We ran DFT (PBEsol) on Co2FeSi (space group Fm-3m, No. 225) and found that its elastic Debye temperature is 488.0 K. We ran r2SCAN meta-GGA on CsCl-type TaRu and found that its sizes of spin moments (with spin-orbit coupling, Ru) is 0.50 μB and its net spin moment (with spin-orbit coupling) is 0.53 μB per formula unit. We ran SevenNet-0+D3(BJ) (machine-learned potential) on SnPtS4 (space group P-3m1, No. 164) (pressurized to 1 GPa) and found that its volume is 19.3 Å³ per atom. We ran HSE06 + spin-orbit coupling on conduction-band electrons in disodium phosphonate (space group P21/c, No. 14) and found that its Seebeck coefficient at 600 K (doping 1e+18 per cm³) is -670 μV/K, its Seebeck coefficient at 600 K (doping 1e+19 per cm³) is -471 μV/K, its Seebeck coefficient at 600 K (doping 1e+20 per cm³) is -275 μV/K and its Seebeck coefficient at 600 K (doping 1e+21 per cm³) is -91 μV/K. We ran r2SCAN meta-GGA on ZrTiCoPd (space group P4mm, No. 99) and found that its mean Bader charge (Zr) is 1.22 e, its mean Bader charge (Ti) is 1.37 e, its mean Bader charge (Co) is -1.31 e and its mean Bader charge (Pd) is -1.27 e. We ran HISS on Y5Zr3N8 (space group R-3m, No. 166) and found that its density of states within about 0.4 eV of the Fermi level is 0.179 states/eV per atom. When a substitutional Mn impurity at the Ni site in Fe2NiZnN (space group P4/mmm, No. 123) (x_Mn = 25%) is calculated with v2-sregTM, the density of states within about 0.4 eV of the Fermi level is 0.665 states/eV per atom, the spin polarisation near the Fermi level is -46.09 %, the net spin moment of the cell is 21.72 μB and the largest spin moment on one atom is 3.114 μB. When Al(111)/tetragonal zirconia-structured ZrO2(001) is calculated with r2SCAN+rVV10, the spacing is 1.86 Å. We ran HISS on LiCuGa2Se4 (space group I-4, No. 82) (+0.75% axial strain in the [110] direction) and found that its computed smallest direct gap is 2.549 eV. When sulfur(II) chloride (space group P212121, No. 19) is calculated with r2SCAN+rVV10, the mean Bader charge (S) is 0.45 e and the mean Bader charge (Cl) is -0.22 e. When Ca4Al2Si2O11 (space group C2) is calculated with r2SCAN meta-GGA, the elastic constant (C11) is 272 GPa, the elastic constant (C12) is 111 GPa, the elastic constant (C13) is 60.6 GPa, the elastic constant (C22) is 286 GPa, the elastic constant (C23) is 64.2 GPa and the elastic constant (C33) is 351 GPa. When indium(II) sulfide (space group Pnnm, No. 58) (calculated at 300 K) is calculated with r2SCAN meta-GGA, the median speed (heat carriers along the worst direction) is 1.3 km/s and the median lifetime (heat carriers along the worst direction) is 42 ps. When Zn7S5SeTe (space group R3m, No. 160) is calculated with DFT-LDA, the computed band gap is 0.00 eV. We ran r2SCAN + spin-orbit coupling on p-type transport in Cs2NaVO4 (space group P21/m, No. 11) (remark: The holes are so heavy that they may hop rather than move in bands, which the calculation assumes) and found that its Seebeck coefficient at 300 K (doping 1e+18 per cm³) is 808 μV/K, its Seebeck coefficient at 300 K (doping 1e+19 per cm³) is 609 μV/K, its Seebeck coefficient at 300 K (doping 1e+20 per cm³) is 412 μV/K and its Seebeck coefficient at 300 K (doping 1e+21 per cm³) is 219 μV/K. We ran r2SCAN+rVV10 on RbNdHgTe3 (space group Cmcm, No. 63) and found that its distance to the next valence band is 0.09 eV. We ran r2SCAN+rVV10 shifted to the HSE06 gap on CsRbTiSe2S (space group C2/m, No. 12) and found that its refractive index at long wavelengths is 2.10, its electronic permittivity is 4.40, its refractive index at 589 nm is 2.28, its birefringence at long wavelengths is 0.209, its birefringence at 589 nm is 0.244 and its onset of direct absorption at 1 per μm is 2.31 eV.